Computed values

DFT (r2SCAN) run on La-Pd-Ni compound La3PdNi2 (space group P4/mmm) finished: conventional cell volume = 137.4 Å³, number of atoms in the cell = 6
MACE-MPA-0 (machine-learned potential) run on Fe-Co compound FeCo3 (space group C2/c) finished: conventional cell volume (Z = 4) = 179.9 Å³, volume per atom = 11.24 Å³